formula & symmetry & system & functional & surface energy σ [J/m^2] \\
\hline
Al14Sb17 & R3m & (10-11) surface & r2SCAN+rVV10 & 0.8 \\